P-type transport in Ba2MgH6 in P-3m1 was studied in HSE06 + spin-orbit coupling, where its highest power factor over relaxation time (300 K) equals 26 ×10¹⁰ W/(m K² s), its highest power factor over relaxation time (600 K) equals 48 ×10¹⁰ W/(m K² s) and its highest power factor over relaxation time (900 K) equals 67 ×10¹⁰ W/(m K² s).

Within r2SCAN + spin-orbit coupling, CB electrons in Pd2P2O7 (palladium pyrophosphate) in C2/c (remark: The undoped crystal's own electrons and holes change the coefficient by 10 μV/K or more up to 10¹⁸ per cm³ at 900 K, and the second set's often at heavier doping and lower temperature too. Those values hang on the gap, and on giving electrons and holes the same relaxation time. r2SCAN usually makes a gap too narrow. HSE06 gives these bands a gap of 2.85 eV) is found to have a highest power factor over relaxation time (with a coefficient of at least 100 microvolt per K, 300 K) of 12 ×10¹⁰ W/(m K² s).

Electrons in Mg5ZnN4 in Pmmn was studied in HSE06 + spin-orbit coupling, where its highest power factor over relaxation time (300 K) equals 1.8 ×10¹⁰ W/(m K² s), its highest power factor over relaxation time (600 K) equals 5.0 ×10¹⁰ W/(m K² s) and its highest power factor over relaxation time (900 K) equals 9.0 ×10¹⁰ W/(m K² s).

CB electrons in Cu2GaAlSe2S2 in C2 was studied in HSE06 + spin-orbit coupling, where its highest power factor over relaxation time (with a coefficient of at least 100 microvolt per K, 600 K) equals 4.7 ×10¹⁰ W/(m K² s) and its highest power factor over relaxation time (with a coefficient of at least 100 microvolt per K, 900 K) equals 10 ×10¹⁰ W/(m K² s).

CB electrons in RbSbBrF3 in P-1 was studied in HSE06 + spin-orbit coupling, where its highest power factor over relaxation time (300 K) equals 4.4 ×10¹⁰ W/(m K² s), its highest power factor over relaxation time (600 K) equals 12 ×10¹⁰ W/(m K² s) and its highest power factor over relaxation time (900 K) equals 15 ×10¹⁰ W/(m K² s).

CB electrons in In2Te2Se in Cc was studied in r2SCAN + spin-orbit coupling, where its highest power factor over relaxation time (300 K) equals 11 ×10¹⁰ W/(m K² s), its highest power factor over relaxation time (600 K) equals 35 ×10¹⁰ W/(m K² s) and its highest power factor over relaxation time (900 K) equals 57 ×10¹⁰ W/(m K² s).

Holes in anti-Ruddlesden-Popper Sr4Sb2O in I4/mmm was studied in r2SCAN + spin-orbit coupling, where its highest power factor over relaxation time (300 K) equals 6.2 ×10¹⁰ W/(m K² s), its highest power factor over relaxation time (600 K) equals 15 ×10¹⁰ W/(m K² s) and its highest power factor over relaxation time (900 K) equals 22 ×10¹⁰ W/(m K² s).

Within r2SCAN + spin-orbit coupling, p-type transport in Ba2GeAs2 in P2_1/c (remark: The undoped crystal's own electrons and holes change the coefficient by 10 μV/K or more up to 10¹⁸ per cm³ at 600 K and up to 10¹⁹ at 900 K, and the second set's often at heavier doping and lower temperature too. Those values, of which some even have their sign reversed, hang on the gap, and on giving electrons and holes the same relaxation time. r2SCAN usually makes a gap too narrow. HSE06 gives these bands a gap of 0.91 eV) is found to have a highest power factor over relaxation time (300 K) of 5.3 ×10¹⁰ W/(m K² s), a highest power factor over relaxation time (600 K) of 14 ×10¹⁰ W/(m K² s) and a highest power factor over relaxation time (900 K) of 18 ×10¹⁰ W/(m K² s).

Within HSE06 + spin-orbit coupling, p-type transport in CdSiAsP in Cc is found to have a highest power factor over relaxation time (with a coefficient of at least 100 microvolt per K, 300 K) of 6.2 ×10¹⁰ W/(m K² s).

Holes in eta-TiNi3 in P63/mmc was studied in r2SCAN + spin-orbit coupling (remark: The undoped crystal's own electrons and holes change the coefficient by 10 μV/K or more up to 10²¹ per cm³ at 300 K, up to 10²¹ at 600 K and up to 10²¹ at 900 K, and the second set's often at heavier doping and lower temperature too. Those values, of which some even have their sign reversed, hang on the overlap, and on giving electrons and holes the same relaxation time), where its highest power factor over relaxation time (600 K) equals 1.1 ×10¹⁰ W/(m K² s).

P-type transport in CdBe2Se3 in Fdd2 was studied in HSE06 + spin-orbit coupling, where its highest power factor over relaxation time (with a coefficient of at least 100 microvolt per K, 300 K) equals 6.4 ×10¹⁰ W/(m K² s).

Within HSE06 + spin-orbit coupling, CB electrons in MgBe2Te3 in Cc is found to have a highest power factor over relaxation time (with a coefficient of at least 100 microvolt per K, 300 K) of 3.0 ×10¹⁰ W/(m K² s).